Simulation summary

formula; space group; method; result
rhombohedral NbLiS3; R3c, no. 161; r2SCAN meta-GGA; "cell volume V (hexagonal axes, Z = 6) 585.8 Å³; volume per atom 19.53 Å³"
orthorhombic HfNBr; Pmmn, no. 59; r2SCAN+D4; unit-cell volume (Z = 2) 128.3 Å³
cubic ZrSrO3; -; GGA-PBE; "volume of the unit cell 72.25 Å³; number of formula units Z 1"
trigonal Ga2B4N3P3; P3m1, no. 156; HSEsol; "conventional cell volume 129.3 Å³; number of atoms in the cell 12"